First-principles data

Y2GeCl2, sheet
functional: rev-vdW-DF2
conduction band minimum below the vacuum level: 4.51 eV